First-principles data

r²SCAN+rVV10 gives CaF2(111)/ThO2(111) a work of separation (WoS) of 1.64 J m-2, a minimum atom–atom distance between film and substrate of 2.37 Å and a potential step due to the interface dipole of -0.00882 eV.